At the DFT-HSE06 level, CdH2F4 in Fddd shows a cell volume V (Z = 8) of 590.6 Å³.

According to r²SCAN+rVV10, Rb2I2Br5 in P1 has a cell volume V of 687.6 Å³ and a number of atoms in the cell of 18.

According to r²SCAN+D4, cinnabar (mercuric sulfide) has a cell volume V of 146.3 Å³ and a number of formula units Z of 3.

At the r²SCAN+rVV10 level, LaTeI in Pmmn shows a cell volume V of 258.2 Å³, a number of atoms in the cell of 6 and a volume per atom of 43.03 Å³.

At the DFT (LDA) level, NiPt3Si8 in Pm-3m shows a cell volume V of 179.5 Å³ and a number of atoms in the cell of 12.

At the DFT-r2SCAN level, Ba3Au4Zn2In2 in P-3m1 shows a cell volume V (11 atoms) of 313.9 Å³.

According to DFT-r2SCAN, Ca2NiPd2 in Immm has a cell volume V of 200.5 Å³ and a number of formula units Z of 2.

At the DFT-PBEsol level, LaScGe in I4/mmm shows a cell volume V of 297.6 Å³ and a number of formula units Z of 4.

According to DFT-r2SCAN, Tl2ScInO6 in R3 has a cell volume V (hexagonal axes, 30 atoms) of 394.8 Å³.

According to DFT-PBEsol, Mg2ZnS2Te in Cmc2_1 has a cell volume V (24 atoms) of 584.1 Å³.

At the PET-OMat-S (machine-learned potential) level, CaLaAuCu in P3m1 shows a cell volume V (4 atoms) of 108.1 Å³.

At the DFT-PBEsol level, InGaNAs in R3m shows a cell volume V (hexagonal axes, Z = 3) of 223.9 Å³.